Computed values

PbSe2 [P-3m1] / vdW-DF3-opt2 / ρ 7.69 g/cm³ / energy relative to the most stable decomposition products 241 meV atom⁻¹ / DOS at EF 0.73 per eV per atom
In7NAs3P3 [R3m] / r²SCAN / ρ 5.313 g/cm³ / ⟨dNN⟩ 2.498 angstrom / a 4.151 angstrom / lattice constant c 71.32 angstrom / average distance from the P site to its 4 nearest neighbors 2.549 angstrom
SnV3O9 (tin vanadium oxide) [Cc] / r2SCAN+U / ρ 3.28 g/cm³ / energy relative to the most stable decomposition products 38 meV atom⁻¹
Y27GeN26 [Fm-3m] / r2SCANh / ρ 5.83 g/cm³ / energy relative to the most stable decomposition products 82 meV atom⁻¹